Computed values

Ti₄WRh₃ in P4/mmm was studied in r2SCAN, where its states at the Fermi level per eV per atom of its element (Ti 3d) equals 0.84, its states at the Fermi level per eV per atom of its element (W 5d) equals 0.68 and its states at the Fermi level per eV per atom of its element (Rh 4d) equals 0.57.

ZrCo₄Au in F4̄3m was studied in r2SCAN, where its states at the Fermi level per eV per atom of its element (Zr 4d) equals 0.69, its states at the Fermi level per eV per atom of its element (Co 3d) equals 1.13 and its states at the Fermi level per eV per atom of its element (Au 5d) equals 0.12.

LaCoZr2N4 in Cmcm was studied in r2SCAN, where its states at the Fermi level per eV per atom of its element (La 5d) equals 0.11, its states at the Fermi level per eV per atom of its element (La 4f) equals 0.046, its states at the Fermi level per eV per atom of its element (Co 3d) equals 0.50, its states at the Fermi level per eV per atom of its element (Zr 4d) equals 0.20 and its states at the Fermi level per eV per atom of its element (N 2p) equals 0.061.

YSc₂MgGa₄ in R3̄m was studied in r2SCAN, where its states at the Fermi level per eV per atom of its element (Y 4d) equals 0.64, its states at the Fermi level per eV per atom of its element (Sc 3d) equals 0.80, its states at the Fermi level per eV per atom of its element (Ga 4s) equals 0.060 and its states at the Fermi level per eV per atom of its element (Ga 4p) equals 0.29.

Within r2SCAN, Hf₃PtAl₃Si₂ in P6̄2m is found to have a states at the Fermi level per eV per atom of its element (Hf 5d) of 1.45, a states at the Fermi level per eV per atom of its element (Pt 5d) of 0.32, a states at the Fermi level per eV per atom of its element (Al 3p) of 0.21 and a states at the Fermi level per eV per atom of its element (Si 3p) of 0.16.

La2RuZn2 in C2/m was studied in r2SCAN, where its states at the Fermi level per eV per atom of its element (La 5d) equals 0.90, its states at the Fermi level per eV per atom of its element (La 4f) equals 0.082, its states at the Fermi level per eV per atom of its element (Ru 4d) equals 0.48 and its states at the Fermi level per eV per atom of its element (Zn 3d) equals 0.011.

ordered Y₄Sn₀.₅Ge₂.₅ in I4̄ was studied in r2SCAN, where its states at the Fermi level per eV per atom of its element (Y 4d) equals 0.11, its states at the Fermi level per eV per atom of its element (Sn 5s) equals 0.001, its states at the Fermi level per eV per atom of its element (Sn 5p) equals 0.010, its states at the Fermi level per eV per atom of its element (Ge 4s) equals 0.001 and its states at the Fermi level per eV per atom of its element (Ge 4p) equals 0.007.

Sc2CoIn8 in P4/mmm was studied in r2SCAN, where its states at the Fermi level per eV per atom of its element (Sc 3d) equals 0.59, its states at the Fermi level per eV per atom of its element (Co 3d) equals 0.86, its states at the Fermi level per eV per atom of its element (In 5s) equals 0.060 and its states at the Fermi level per eV per atom of its element (In 5p) equals 0.20.